Computed values

* AuScSe2 in R-3m: r2SCAN+rVV10 theoretical smallest direct gap including spin–orbit coupling (SOC) 1.43 eV
* AgGeTaO5 in C2/c: r²SCAN theoretical smallest direct gap including spin–orbit coupling (SOC) 2.70 eV
* C12H12BN8O4PbRe in P-1, triclinic: r2SCAN+rVV10 theoretical smallest direct gap including spin–orbit coupling (SOC) 3.49 eV
* Mg2ZnTe3 in Cc, monoclinic: r2SCAN+rVV10 theoretical smallest direct gap including spin–orbit coupling (SOC) 2.35 eV
* CsAcSeS in R3m, rhombohedral: r2SCAN+rVV10 theoretical smallest direct gap including spin–orbit coupling (SOC) 3.03 eV